C15H12N4O2 [P-1] was studied in r2SCAN+rVV10 shifted to the HSE06 gap, where its calculated onset above band gap equals 0.05 eV, its onset of direct absorption at 10 per μm equals 2.95 eV, its direct absorption at 589 nm equals 0.00 per μm and its efficiency of an ideal solar cell 0.5 μm thick by direct absorption equals 5.2 %.
BaCeO2I [Cmcm] was studied in r2SCAN+U shifted to the HSE06 gap, where its calculated onset above band gap equals 0.41 eV, its onset of direct absorption at 10 per μm equals 5.96 eV, its direct absorption at 589 nm equals 0.00 per μm and its efficiency of an ideal solar cell 0.5 μm thick by direct absorption equals 4.7 %.
Zn3In2Te6 [R3] was studied in r2SCAN+rVV10 shifted to the HSE06 gap, where its calculated onset above band gap equals 0.05 eV, its onset of direct absorption at 10 per μm equals 2.60 eV, its direct absorption at 589 nm equals 2.9 per μm and its efficiency of an ideal solar cell 0.5 μm thick by direct absorption equals 28.1 %.
Within r2SCAN shifted to the HSE06 gap, Sc2SnSe4 [Cmcm] is found to have a calculated onset above band gap of 0.61 eV, an onset of direct absorption at 10 per μm of 2.53 eV, a direct absorption at 589 nm of 2.5 per μm and an efficiency of an ideal solar cell 0.5 μm thick by direct absorption of 15.8 %.